DFT results

r2SCAN meta-GGA run on PaCa2Li3Se6 in No. 12 finished: distance to the next valence band = 0.10 eV
r2SCAN meta-GGA run on Y3O3Te in No. 148 finished: distance to the next valence band = 1.93 eV